Formula, Space group, System, Functional, Result
Zr₅CrSb₂, I4/mcm, -, r2SCAN, states at Fermi level with spin-orbit coupling 0.75 per eV per atom
SrYSn6, P4/mmm, -, r2SCAN, interband ε2 (3 eV) 9.8; interband ε2 (5 eV) 5.9
Sr₄SbPBr₂, P2/m, -, r2SCAN+rVV10, nearest neighbours (Sr–P) 3.02 Å; nearest neighbours (Sr–Sb) 3.17 Å; nearest neighbours (Sr–Br) 3.31 Å
NbSe₃, P2₁/m, NSP calculation, r2SCAN+rVV10, formation energy -0.8 eV per atom